First-principles data

At the DFT (PBEsol) level, ReFe (space group C2/m) shows a mass density of 16.32 g/cm3, a nearest-neighbor distance averaged over all atoms of 2.530 Å, a cell length a of 9.387 Å, a lattice parameter b of 2.625 Å, a lattice parameter c of 4.477 Å and an angle between the a and c axes of the conventional cell of 116.8 degrees.
According to r2SCAN+U+rVV10, MnPO3F·2H2O (space group P-1) has an energy above the hull (EAH) of 10 meV per atom and a mass density of 2.83 g/cm3.